{"formula": "Al₇As₃P₃Sb", "sg": "R3m, No. 160", "xc": "r2SCAN", "lowest optical phonon frequency at Γ (imaginary shown as negative) [cm^-1]": 42.54, "lattice thermal conductivity at 300 K, averaged over x, y and z [W/(m K)]": 36.90, "in-plane (⊥ c) lattice thermal conductivity at 300 K [W/(m K)]": 46.19, "c-axis lattice thermal conductivity at 300 K [W/(m K)]": 18.31, "average lattice thermal conductivity of the isotopically pure crystal at 300 K [W/(m K)]": 37.16}
{"formula": "TiSiO4", "sg": "Cmmm", "xc": "LDA+U", "calculated minimum direct band gap [eV]": 1.392}